Simulation summary

Crystal & Symmetry & Method & Remark & Result \\
\hline
spinel CdFe₂O₄ & - & r²SCAN & - & volume of the conventional unit cell (Z = 8) 660.8 Å³; volume per atom 11.80 Å³ \\
C15 CaPt2 & Fd-3m & r²SCAN & - & cell volume V 448.1 Å³; number of atoms in the cell 24 \\
HgCd4Se5 & P3m1 & r2SCAN+rVV10 & - & cell volume V (20 atoms) 570.6 Å³ \\
Ga₇Te₁₀ & R32, No. 155 & r2SCAN+rVV10 & - & unit cell volume (hexagonal axes, Z = 6) 3207 Å³ \\
RhSn & Pnma, No. 62 & PBEsol & - & volume of the unit cell 146.8 Å³; number of atoms in the cell 8; volume per atom 18.35 Å³ \\
GaAlN2 & P4/mmm & rMS-RPBEl & - & conventional cell volume 36.15 Å³; number of formula units Z 1 \\
PtPdAl₂ & Fm3̄m, No. 225 & SevenNet-l3i5 (machine-learned potential) & - & unit-cell volume 233.6 Å³; number of formula units Z 4 \\
W2Mo & Fmmm & PW91 & - & conventional cell volume (12 atoms) 193.4 Å³ \\
Ba₂BiTaO₆ & P4/mmm, No. 123 & PBE & - & unit cell volume (10 atoms) 162.4 Å³ \\
NaV2O4 & C2/c & AM05 & - & unit cell volume 313.3 Å³; number of atoms in the cell 28 \\
Ca₃Sc₂O₆ & I4/mmm, No. 139 & r2SCAN+D3(BJ) & - & unit cell volume (Z = 2) 297.7 Å³ \\
SmCuO3 & Pm-3m & TM & - & unit cell volume 54.56 Å³; number of formula units Z 1 \\
GdSb₁₇As₆TeS₃₅ & P1, No. 1 & r2SCAN+rVV10 & - & unit cell volume 1461 Å³; number of atoms in the cell 60 \\
MgZnScAs₂ & P3m1, No. 156 & PBEsol & - & cell volume (Z = 1) 97.07 Å³ \\
HfWGa & Imma, No. 74 & PET-MAD-S 1.6 (machine-learned potential) & - & cell volume (Z = 4) 208.2 Å³ \\
Co₈Mn₇CrS₁₆ & P2, No. 3 & r²SCAN & - & cell volume V 619.8 Å³; number of formula units Z 1 \\
Gd(OH)₂Cl & P2₁/m, No. 11 & r2SCAN+rVV10 & - & conventional cell volume 141.5 Å³; number of formula units Z 2 \\
HfZrTi₂Mn₂Ru₂ & P4̄m2, No. 115 & SevenNet-l3i5 (machine-learned potential) & - & unit cell volume 124.0 Å³; number of formula units Z 1 \\
Mo2CoB2 & P4/mbm & r²SCAN & - & cell volume (Z = 2) 103.1 Å³; volume per atom 10.31 Å³ \\
Sr₃LaRuZnO₈ & Amm2, No. 38 & r²SCAN & - & cell volume (28 atoms) 389.0 Å³ \\
TiWN & P4/nmm & r²SCAN & - & unit cell volume 71.97 Å³; number of atoms in the cell 6 \\
TiCoSn & F4̄3m, No. 216 & PBE+D3 & - & volume of the conventional unit cell (12 atoms) 203.8 Å³ \\
UWN₄ & P4/mmm, No. 123 & HSE12 & - & volume of the conventional unit cell (Z = 1) 63.78 Å³; volume per atom 10.63 Å³ \\
NaCuCl₂ & P4/mmm, No. 123 & PBE & - & cell volume V (Z = 1) 78.09 Å³; volume per atom 19.52 Å³ \\
YSc₂GaN₄ & I4/mmm, No. 139 & PBEsol & - & volume of the conventional unit cell (Z = 2) 186.8 Å³ \\
KScTeSe & R3m, No. 160 & r2SCAN+rVV10 & - & unit cell volume (hexagonal axes) 344.2 Å³; number of atoms in the cell 12 \\
U₂Pu₃Nb₂O₁₂ & C2/m, No. 12 & r²SCAN & - & unit cell volume (38 atoms) 552.1 Å³; volume per atom 14.53 Å³ \\
Al₂SeS & P2₁/m, No. 11 & rev-vdW-DF2 & - & volume of the conventional unit cell 188.5 Å³; number of formula units Z 2 \\
ZrHf2TaSi4 & Pmmm & PET-OMAD-S (machine-learned potential) & - & unit-cell volume 134.8 Å³; number of atoms in the cell 8 \\
MgLaPt₂Al₂ & P3̄m1, No. 164 & r²SCAN & - & unit cell volume (6 atoms) 118.9 Å³ \\
TiNb₃S₈ & P3̄m1, No. 164 & r2SCAN+rVV10 & - & conventional cell volume (Z = 1) 234.6 Å³ \\
Ti₃MoCu₂ & P4/mmm, No. 123 & EAM (force field) & doubtful: it relaxed to a cell whose proportions differ from the given one's by over 8% & unit cell volume 92.49 Å³; number of atoms in the cell 6 \\